We ran r2SCAN+U on Ba3Fe2TiO9 (P-3m1) and found that its electron occupation of the 5p subshell per barium atom is 5.9, its mean energy of the filled barium 5p states measured from the valence band edge is -10.44 eV, its electron occupation of the 3d subshell per iron atom is 5.6, its mean energy of the filled iron 3d states measured from the valence band edge is -5.71 eV, its electron occupation of the 3d subshell per titanium atom is 2.0 and its mean energy of the filled titanium 3d states measured from the valence band edge is -3.09 eV. We ran r2SCAN+rVV10 on a film of Pt(111) [Fm-3m] on Sb2Te(0001) [P-3m1] and found that its work of separation is 2.18 J m-2, its minimum interfacial distance is 2.51 angstrom and its contact potential difference V_CPD is 1.45 eV. We ran r²SCAN on W3Mo2Cr (Cmmm) and found that its slope of ln(magnetic moment) vs. ln(volume) is 20.8 and its bulk modulus of elasticity is 291 GPa. We ran rev-vdW-DF2 on WSbBi (I4/mmm) (+1.6% [001] uniaxial strain) and found that its V/N is 25.9 A^3/atom. We ran r²SCAN on Ba3SrTe2O9 (P-3m1) and found that its K0 is 104 GPa. We ran PBEsol on CuAgAl2Se4 (I-4) and found that its conduction-band effective mass is 0.11 m0. When Sb at the Te position (Sb_Te) in YAlTeO6 (P-31c) is calculated with HSE06 (remark: further charges may be stable), the (0/-1) charge transition level above the VBM is 1.00 eV and the (0/-1) charge transition level below the CBM is 4.63 eV. When Gd3NbO7 (Pnma) is calculated with r²SCAN, the stiffness coefficient c44 is 67.0 GPa, the stiffness coefficient c55 is 70.6 GPa and the stiffness coefficient c66 is 105 GPa.